{"compound": "Sr₂MgPd₂Zn", "space_group": "Ibam", "method": "DFT-r2SCAN", "44 component of the elastic stiffness tensor in Voigt notation [GPa]": 27.1, "55 component of the elastic stiffness tensor in Voigt notation [GPa]": 21.7, "66 component of the elastic stiffness tensor in Voigt notation [GPa]": 28.1}
{"compound": "Cs2YbBrCl3", "space_group": "Cmme", "method": "DFT-PBEsol", "polycrystalline shear modulus in the Voigt-Reuss-Hill approximation [GPa]": 8.69, "VRH-averaged elastic modulus E [GPa]": 22.72, "frequency of the highest optical mode at Γ in the computed cell [cm⁻¹]": 267.6, "energy difference ΔE with respect to the Immm ordered configuration [meV atom⁻¹]": -3.019, "ν (Hill average)": 0.306, "longitudinal sound speed in the polycrystalline material [km s⁻¹]": 2.734}